Computed values

crystal	space group	functional	remark	result
Hg3MgSeTe3	R3m, #160	LDA	-	unit-cell volume (hexagonal axes) 770.3 Å³; number of formula units Z 3
Li2VO2N	C2/c	r2SCAN+rVV10	-	unit-cell volume 536.2 Å³; number of atoms in the cell 48
Pt2IrCo2	P41212, #92	r2SCAN	-	unit-cell volume (20 atoms) 270.2 Å³
TlCsBr3	Fm-3m, #225	HSEsol	-	unit-cell volume (Z = 8) 1540 Å³; volume per atom 38.50 Å³
HfSSe	P3m1, #156	PET-OMAD-S+D3(BJ) (machine-learned potential)	-	unit-cell volume (Z = 1) 64.13 Å³; volume per atom 21.38 Å³
Nb2ScB4	Immm, #71	BEEF-vdW	-	unit-cell volume 150.6 Å³; number of atoms in the cell 14
C11H13CuNO6	P21	r2SCAN+rVV10	-	unit-cell volume 590.7 Å³; number of atoms in the cell 64
Al2CoTi	P4/mmm, #123	PBEsol	-	unit-cell volume (Z = 1) 54.55 Å³
MgIn2P2	P63/mmc	r2SCAN+rVV10	-	unit-cell volume 225.5 Å³; number of atoms in the cell 10
Si2GeO6	C222, #21	LDA	-	unit-cell volume 259.3 Å³; number of atoms in the cell 18
anatase (TiO2)	-	HSE06	-	unit-cell volume (12 atoms) 135.6 Å³; volume per atom 11.30 Å³
CuNi3O6	P1	r2SCAN	-	unit-cell volume (10 atoms) 102.2 Å³
As3PS6	Pm, #6	PET-OMat-S+D3(BJ) (machine-learned potential)	doubtful: it relaxed to a cell whose proportions differ from the given one's by over 8%	unit-cell volume 203.8 Å³; number of formula units Z 1
Ti2CBi	P63/mmc, #194	r2SCAN	-	unit-cell volume (8 atoms) 127.2 Å³
AlInSc4	P-6m2, #187	PBEsol	-	unit-cell volume 129.0 Å³; number of atoms in the cell 6
ZrHfCSi	P4/mmm, #123	r2SCAN	-	unit-cell volume 64.29 Å³; number of formula units Z 1